Computed values

When a F7LaTi(10-1) slab (P21/c) (terminated by La over 2 F, from the bulk band edges) is calculated with HSE06 hybrid DFT, the surface electron affinity is 4.0 eV.
We ran HSE06 hybrid DFT on an AuCrS2(01-12) slab (R-3m) (terminated by S over AuCr, from the bulk band edges) and found that its surface electron affinity is 4.2 eV.
We ran HSE06 hybrid DFT on a chalcopyrite AgAlSe2(102) slab (terminated by Se over Ag2Al2Se2, from the bulk band edges) and found that its surface electron affinity is 4.1 eV.
We ran TASK on P substituting for S (next to 1 Hf and 2 Sn) in a sheet of HfSnS4 (6.25% P) (remark: doubtful) and found that its electron affinity is 5.8 eV.